Calculated properties

## Ca2Nb2O7 [P21], electrons
r²SCAN + SOC results
Seebeck coefficient at 300 K (doping 1e+18 per cm³): -570 μV/K
Seebeck coefficient at 300 K (doping 1e+19 per cm³): -373 μV/K
Seebeck coefficient at 300 K (doping 1e+20 per cm³): -183 μV/K
Seebeck coefficient at 300 K (doping 1e+21 per cm³): -72 μV/K

## Ca2Ti3O8 [#12], holes in the valence band
HSE06 + SOC results
Seebeck coefficient at 300 K (doping 1e+18 per cm³): 708 μV/K
Seebeck coefficient at 300 K (doping 1e+19 per cm³): 510 μV/K
Seebeck coefficient at 300 K (doping 1e+20 per cm³): 316 μV/K
Seebeck coefficient at 300 K (doping 1e+21 per cm³): 143 μV/K

## Th3N4 [#166], n-type carriers
r²SCAN + SOC results
Seebeck coefficient at 300 K (doping 1e+18 per cm³): -638 μV/K
Seebeck coefficient at 300 K (doping 1e+19 per cm³): -440 μV/K
Seebeck coefficient at 300 K (doping 1e+20 per cm³): -246 μV/K
Seebeck coefficient at 300 K (doping 1e+21 per cm³): -81 μV/K

## Ruddlesden–Popper Cs2SnI2Cl2, holes in the valence band
r²SCAN + SOC results
Seebeck coefficient at 300 K (doping 1e+18 per cm³): 428 μV/K
Seebeck coefficient at 300 K (doping 1e+19 per cm³): 230 μV/K
Seebeck coefficient at 300 K (doping 1e+20 per cm³): 56 μV/K

## InNb3O9 [#4], n-type carriers
r²SCAN + SOC results
Seebeck coefficient at 300 K (doping 1e+18 per cm³): -522 μV/K
Seebeck coefficient at 300 K (doping 1e+19 per cm³): -326 μV/K
Seebeck coefficient at 300 K (doping 1e+20 per cm³): -148 μV/K
Seebeck coefficient at 300 K (doping 1e+21 per cm³): -46 μV/K

## HgGeSe [#31], holes in the valence band
r²SCAN + SOC results
remark: The undoped crystal's own electrons and holes change the coefficient by 10 μV/K or more up to 10¹⁹ per cm³ at 600 K and up to 10²⁰ at 900 K, and the second set's often at heavier doping and lower temperature too. Those values, of which some even have their sign reversed, hang on the gap, and on giving electrons and holes the same relaxation time. r2SCAN usually makes a gap too narrow. HSE06 gives these bands a gap of 0.45 eV
Seebeck coefficient at 300 K (doping 1e+18 per cm³): 542 μV/K
Seebeck coefficient at 300 K (doping 1e+19 per cm³): 345 μV/K
Seebeck coefficient at 300 K (doping 1e+20 per cm³): 158 μV/K
Seebeck coefficient at 300 K (doping 1e+21 per cm³): 48 μV/K

## CaLaNS [R3m], electrons
HSE06 + SOC results
Seebeck coefficient at 300 K (doping 1e+18 per cm³): -552 μV/K
Seebeck coefficient at 300 K (doping 1e+19 per cm³): -355 μV/K
Seebeck coefficient at 300 K (doping 1e+20 per cm³): -170 μV/K
Seebeck coefficient at 300 K (doping 1e+21 per cm³): -46 μV/K

## Au4SnP10 [#160], n-type carriers
r²SCAN + SOC results
remark: The undoped crystal's own electrons and holes change the coefficient by 10 μV/K or more up to 10²⁰ per cm³ at 300 K, up to 10²⁰ at 600 K and up to 10²⁰ at 900 K, and the second set's often at heavier doping and lower temperature too. Those values hang on the overlap, and on giving electrons and holes the same relaxation time. r2SCAN can close a real gap. HSE06 gives these bands no gap
Seebeck coefficient at 300 K (doping 1e+18 per cm³): 0 μV/K
Seebeck coefficient at 300 K (doping 1e+19 per cm³): 0 μV/K
Seebeck coefficient at 300 K (doping 1e+20 per cm³): -6 μV/K
Seebeck coefficient at 300 K (doping 1e+21 per cm³): -21 μV/K